Calculations on Sr2Bi3O6 in Imm2, orthorhombic with DFT-HSE06 yield a formation enthalpy of -1.75 eV atom⁻¹.

Calculations on Pt2Ag3 in R-3m, rhombohedral with MS-PBEl (remark: doubtful: it includes the strain energy of another functional's geometry) yield a formation enthalpy of -0.02 eV atom⁻¹.

With DFT-PBEsol, we obtain for Fe4Co3PtB4 in Amm2, orthorhombic a formation enthalpy of -0.29 eV atom⁻¹.

Calculations on Na2AgPbCl8 in P-1, triclinic with r2SCAN+rVV10 yield a formation enthalpy of -1.20 eV atom⁻¹.